Computed values

formula	symmetry	functional	calculated absorption onset energy minus bandgap [eV]	direct-transition absorption onset at α = 10 × 10⁴ cm⁻¹ [eV]	α_direct at λ = 589 nm [per μm]	theoretical maximum power conversion efficiency of a 0.5 μm thick solar cell from direct absorption [%]
MgCo₄O₈	C2/m	r2SCAN+U shifted to the HSE06 gap	0.12	3.01	0.00	12.2
Cu₄TiS₄	I4̄2m	r2SCAN shifted to the HSE06 gap	0.36	2.78	0.00	6.8
SrP₃	C2/m	r2SCAN shifted to the HSE06 gap	0.29	2.32	4.8	22.6
Tl2SrPu3O12	C2/m	r2SCAN shifted to the HSE06 gap	0.02	2.58	0.00	11.2
LiYZnP₂	P3m1	r2SCAN shifted to the HSE06 gap	1.10	2.29	0.00	7.5
K3YPu2O9	P-3m1	r2SCAN shifted to the HSE06 gap	0.46	2.89	0.00	5.1
SrCoHf₂N₄	Cmcm	r2SCAN shifted to the HSE06 gap	0.44	1.67	38	20.5
MgV₄O₈F₄	P1	r2SCAN+U shifted to the HSE06 gap	0.04	4.01	0.00	9.8
C6H18FeHgN4Sb2Se5	P-1	r2SCAN+rVV10 shifted to the HSE06 gap	0.25	2.97	0.00	12.3
Ba₂GaSbS₅	Cmc2₁	r2SCAN+rVV10 shifted to the HSE06 gap	0.47	3.37	0.00	10.2
barium hafnium sulfide (BaHfS₃)	R3̄c	r2SCAN shifted to the HSE06 gap	0.10	2.44	1.1	20.0
MgMoF6	C2/m	r2SCAN+U+rVV10 shifted to the HSE06 gap	2.44	5.51	0.00	1.1
TlCdO(AsO4)	C2/c	r2SCAN shifted to the HSE06 gap	0.84	4.19	0.00	2.7
K2LiPSe4	Fddd	r2SCAN+rVV10 shifted to the HSE06 gap	0.38	3.60	0.00	6.7
K₃NaOs₂O₈	P3̄m1	r2SCAN shifted to the HSE06 gap	0.05	2.70	0.00	11.1
CsAuSnS₃	C2/m	r2SCAN+rVV10 shifted to the HSE06 gap	0.16	3.29	0.00	8.4